Calculated properties

Cu (Fm-3m)
functional: DFT (r2SCAN)
unit cell volume (4 atoms): 45.97 Å³

orthorhombic CdSnAsP (I2₁2₁2₁, #24)
functional: MS-PBEl
unit cell volume (Z = 4): 436.6 Å³
volume per atom: 27.29 Å³

orthorhombic Ga₂NAs (Pmc2₁, #26)
functional: PET-OMat-S (machine-learned potential)
unit cell volume (8 atoms): 136.2 Å³

hexagonal ScAuGe (P6₃mc, #186)
functional: DFT (r2SCAN)
unit-cell volume: 112.0 Å³
number of formula units Z: 2

AgZnAl (P-3m1)
functional: DFT (r2SCAN)
volume of the conventional unit cell: 94.68 Å³
number of atoms in the cell: 6

tetragonal SnSi₄C₅ (I4̄, #82)
functional: DFT-PBEsol
cell volume (20 atoms): 225.4 Å³

Fe2TiSi (P4/mmm)
functional: DFT (r2SCAN)
conventional cell volume (Z = 1): 45.16 Å³

monoclinic Ca₂PbHfO₆ (P2₁/c, #14)
functional: r2SCAN+rVV10
cell volume: 260.4 Å³
number of formula units Z: 2
volume per atom: 13.02 Å³

orthorhombic Mn₂Cr₆Co (Immm, #71)
functional: MACE-MPA-0 (machine-learned potential)
unit cell volume: 208.8 Å³
number of formula units Z: 2

tetragonal Ti₆CoRh (I4/mmm, #139)
functional: DFT (r2SCAN)
volume of the conventional unit cell (16 atoms): 248.3 Å³
volume per atom: 15.52 Å³

tetragonal Ca₂AuAg (P4/mmm, #123)
functional: OFR2
volume of the unit cell: 93.69 Å³
number of atoms in the cell: 4
volume per atom: 23.42 Å³

orthorhombic strontium thioaluminate (Cccm, #66)
functional: DFT-PBEsol
volume of the unit cell: 640.1 Å³
number of atoms in the cell: 28

monoclinic HfSnZr₂S₈ (P2/m, #10)
functional: PBE+D3(BJ)
unit cell volume (Z = 1): 265.1 Å³

tetragonal RbSmFe₄As₄ (P4/mmm, #123)
functional: DFT-PBE
cell volume (Z = 1): 189.9 Å³

orthorhombic GeSnO₃ (Amm2, #38)
functional: SevenNet-0 (machine-learned potential)
conventional cell volume: 140.5 Å³
number of formula units Z: 2
volume per atom: 14.05 Å³

tetragonal BaZrAg (P4/nmm, #129)
functional: optB88-vdW
remark: doubtful: it relaxed to a cell whose proportions differ from the given one's by over 8%
conventional cell volume: 182.1 Å³
number of atoms in the cell: 6

Cu2SiSSe2 (Cmc21)
functional: hybrid DFT (HSE06)
unit cell volume (24 atoms): 475.6 Å³

orthorhombic Fe₈AlGe₃ (Pmm2, #25)
functional: DFT (r2SCAN)
unit cell volume (Z = 1): 151.7 Å³

orthorhombic CuZnP (Pnma, #62)
functional: DFT (r2SCAN)
unit cell volume (Z = 4): 170.3 Å³
volume per atom: 14.19 Å³

hexagonal RbCsSc₂S₄ (P6̄m2, #187)
functional: hybrid DFT (HSE06)
unit cell volume: 200.5 Å³
number of formula units Z: 1

monoclinic Zr₄Fe₂Pd₂Bi₃Sb (C2, #5)
functional: DFT-PBEsol
volume of the conventional unit cell: 490.8 Å³
number of atoms in the cell: 24

BeHgZnS3 (P3m1)
functional: DFT (LDA)
unit-cell volume: 112.2 Å³
number of formula units Z: 1

tetragonal SnInO₄ (I4̄m2, #119)
functional: DFT (r2SCAN)
volume of the unit cell: 172.8 Å³
number of atoms in the cell: 12

tetragonal Hf₃MoC₂N₂ (P4mm, #99)
functional: MACE-MPA-0 (machine-learned potential)
volume of the unit cell (8 atoms): 93.82 Å³